Computed values

Compound & System & Functional & Binding energy per unit area between the two layers [J/m²] \\
\hline
zinc tin trioxide & nanosheet, bilayer, one layer rotated by 180°, O over deeper-lying O & BEEF-vdW & 0.187 \\
VSe2H & nanosheet, double layer, interlayer rotation 180°, Se–Se eclipsed across the interface & r²SCAN+D3(BJ) & 0.331 \\